Calculated properties

crystal & symmetry & method & result \\
\hline
rhombohedral silver bismuth telluride & R-3m & r2SCAN+rVV10 & cell volume (hexagonal axes, 12 atoms) 348.4 Å³ \\
MnFeNi14 & P4/mmm & r2SCAN & cell volume (16 atoms) 172.0 Å³; volume per atom 10.75 Å³ \\
tetragonal Hg2 Mg1 S1 Te2 & I-4m2 & optPBE-vdW & cell volume 395.5 Å³; number of formula units Z 2; volume per atom 32.96 Å³ \\
fcc Ir & Fm-3m & revTPSS & cell volume 56.23 Å³; number of atoms in the cell 4 \\